At the r2SCAN level, Y$_{3}$Pt$_{3}$Al$_{8}$ (C2/m) shows an energy above hull of 64 meV/atom, a cohesive energy of 5.07 eV/atom, a states at Fermi level of 0.31 per eV per atom, an unenhanced Sommerfeld coefficient of 10.2 mJ/(mol K²), a density of 6.95 g/cm³ and a formation energy with spin-orbit coupling of -0.914 eV/atom. According to r2SCAN, NbWMo (Fmm2) has an energy above hull of 48 meV/atom, a cohesive energy of 6.74 eV/atom, a states at Fermi level of 0.48 per eV per atom, an unenhanced Sommerfeld coefficient of 3.39 mJ/(mol K²), a density of 12.57 g/cm³ and a formation energy with spin-orbit coupling of -0.053 eV/atom. According to r2SCAN, TiNi$_{2}$Cu (I4/mmm) has an energy above hull of 9 meV/atom, a cohesive energy of 4.81 eV/atom, a states at Fermi level of 0.43 per eV per atom, an unenhanced Sommerfeld coefficient of 4.04 mJ/(mol K²) and a density of 8.07 g/cm³. At the r2SCAN level, Rb3Ag2PdF9 (P-3m1) shows an energy above hull of 0.0 meV/atom, a cohesive energy of 3.45 eV/atom, a states at Fermi level of 0.15 per eV per atom, an unenhanced Sommerfeld coefficient of 5.2 mJ/(mol K²) and a density of 5.06 g/cm³. At the r2SCAN level, Zn$_{3}$In (Cmcm) shows an energy above hull of 75 meV/atom, a cohesive energy of 1.63 eV/atom, a states at Fermi level of 0.25 per eV per atom, an unenhanced Sommerfeld coefficient of 2.40 mJ/(mol K²) and a density of 7.32 g/cm³. At the r2SCAN level, Co$_{5}$NiPt$_{4}$ (Pmmm) shows an energy above hull of 29 meV/atom, a cohesive energy of 5.20 eV/atom, a states at Fermi level of 0.65 per eV per atom, an unenhanced Sommerfeld coefficient of 15.3 mJ/(mol K²), a density of 14.63 g/cm³ and a formation energy with spin-orbit coupling of -0.094 eV/atom. According to r²SCAN+rVV10, BaSnBi$_{2}$ (Cmcm) has an energy above hull of 110 meV/atom, a cohesive energy of 3.20 eV/atom, a states at Fermi level of 0.43 per eV per atom, an unenhanced Sommerfeld coefficient of 4.00 mJ/(mol K²), a density of 8.11 g/cm³ and a formation energy with spin-orbit coupling of -0.512 eV/atom. At the r2SCAN level, Sn$_{3}$AsP$_{2}$ (I4/mmm) shows an energy above hull of 55 meV/atom, a cohesive energy of 3.24 eV/atom, a states at Fermi level of 0.31 per eV per atom, an unenhanced Sommerfeld coefficient of 4.44 mJ/(mol K²), a density of 6.15 g/cm³ and a formation energy with spin-orbit coupling of 0.000 eV/atom. At the r2SCAN level, HfZrRh2Cu2In2 (P-4m2) shows an energy above hull of 67 meV/atom, a cohesive energy of 4.95 eV/atom, a states at Fermi level of 0.60 per eV per atom, an unenhanced Sommerfeld coefficient of 11.28 mJ/(mol K²), a density of 10.38 g/cm³ and a formation energy with spin-orbit coupling of -0.509 eV/atom. At the r2SCAN level, La$_{2}$CuAl$_{7}$ (P4mm) shows an energy above hull of 0.0 meV/atom, a cohesive energy of 4.15 eV/atom, a states at Fermi level of 0.27 per eV per atom, an unenhanced Sommerfeld coefficient of 6.3 mJ/(mol K²) and a density of 4.33 g/cm³. According to r2SCAN, HfTiZn$_{2}$ (P4/mmm) has an energy above hull of 34 meV/atom, a cohesive energy of 3.72 eV/atom, a states at Fermi level of 0.42 per eV per atom, an unenhanced Sommerfeld coefficient of 4.00 mJ/(mol K²), a density of 8.89 g/cm³ and a formation energy with spin-orbit coupling of -0.221 eV/atom. According to r2SCAN, Ba3InSb2O9 (P-3m1) has an energy above hull of 33 meV/atom, a cohesive energy of 4.94 eV/atom, a states at Fermi level of 0.05 per eV per atom, an unenhanced Sommerfeld coefficient of 1.8 mJ/(mol K²), a density of 6.93 g/cm³ and a formation energy with spin-orbit coupling of -2.323 eV/atom. According to r2SCAN, ZrNiPtIn (F-43m) has an energy above hull of 69 meV/atom, a cohesive energy of 5.28 eV/atom, a states at Fermi level of 0.67 per eV per atom, an unenhanced Sommerfeld coefficient of 6.32 mJ/(mol K²), a density of 11.32 g/cm³ and a formation energy with spin-orbit coupling of -0.667 eV/atom. According to r2SCAN, Zr5NbC5 (C2/m) has an energy above hull of 66 meV/atom, a cohesive energy of 7.50 eV/atom, a states at Fermi level of 0.29 per eV per atom, an unenhanced Sommerfeld coefficient of 7.6 mJ/(mol K²) and a density of 6.65 g/cm³. At the r2SCAN level, BaPt2CuGa4 (R-3m) shows an energy above hull of 100 meV/atom, a cohesive energy of 4.15 eV/atom, a states at Fermi level of 0.40 per eV per atom, an unenhanced Sommerfeld coefficient of 7.52 mJ/(mol K²), a density of 9.38 g/cm³ and a formation energy with spin-orbit coupling of -0.553 eV/atom. According to r2SCAN, CuCo$_{3}$Pd$_{2}$Se$_{8}$ (R3m) has an energy above hull of 16 meV/atom, a cohesive energy of 3.67 eV/atom, a states at Fermi level of 0.49 per eV per atom, an unenhanced Sommerfeld coefficient of 16.1 mJ/(mol K²) and a density of 6.93 g/cm³. At the r2SCAN level, ZrAu2 (I4/mmm) shows an energy above hull of 0.0 meV/atom, a cohesive energy of 4.82 eV/atom, a states at Fermi level of 0.34 per eV per atom, an unenhanced Sommerfeld coefficient of 2.40 mJ/(mol K²), a density of 14.32 g/cm³ and a formation energy with spin-orbit coupling of -0.668 eV/atom. At the r2SCAN level, Ta3RhAl2C (Fd-3m) shows an energy above hull of 0.0 meV/atom, a cohesive energy of 7.08 eV/atom, a states at Fermi level of 0.31 per eV per atom, an unenhanced Sommerfeld coefficient of 5.18 mJ/(mol K²), a density of 11.85 g/cm³ and a formation energy with spin-orbit coupling of -0.787 eV/atom. According to r2SCAN, Ti10GeSb6 (P-31m) has an energy above hull of 0.0 meV/atom, a cohesive energy of 4.50 eV/atom, a states at Fermi level of 0.69 per eV per atom, an unenhanced Sommerfeld coefficient of 27.7 mJ/(mol K²), a density of 6.83 g/cm³ and a formation energy with spin-orbit coupling of -0.621 eV/atom. According to r2SCAN, Zr$_{5}$Ru (P4/mmm) has an energy above hull of 45 meV/atom, a cohesive energy of 5.99 eV/atom, a states at Fermi level of 0.94 per eV per atom, an unenhanced Sommerfeld coefficient of 13.38 mJ/(mol K²) and a density of 7.26 g/cm³. At the r2SCAN level, LaPdP (I4$_{1}$md) shows an energy above hull of 25 meV/atom, a cohesive energy of 5.22 eV/atom, a states at Fermi level of 0.35 per eV per atom, an unenhanced Sommerfeld coefficient of 2.46 mJ/(mol K²) and a density of 7.19 g/cm³. According to r2SCAN, Cu$_{3}$Au$_{12}$Al (P4/mmm) has an energy above hull of 36 meV/atom, a cohesive energy of 3.58 eV/atom, a states at Fermi level of 0.31 per eV per atom, an unenhanced Sommerfeld coefficient of 11.5 mJ/(mol K²), a density of 16.45 g/cm³ and a formation energy with spin-orbit coupling of -0.071 eV/atom. According to r2SCAN, Ti$_{3}$MoC$_{3}$ (Cmcm) has an energy above hull of 81 meV/atom, a cohesive energy of 6.83 eV/atom, a states at Fermi level of 0.28 per eV per atom, an unenhanced Sommerfeld coefficient of 4.69 mJ/(mol K²) and a density of 5.81 g/cm³. At the r2SCAN level, CaZrCu$_{4}$Al$_{2}$ (P-6m2) shows an energy above hull of 53 meV/atom, a cohesive energy of 4.11 eV/atom, a states at Fermi level of 0.46 per eV per atom, an unenhanced Sommerfeld coefficient of 8.64 mJ/(mol K²) and a density of 5.48 g/cm³.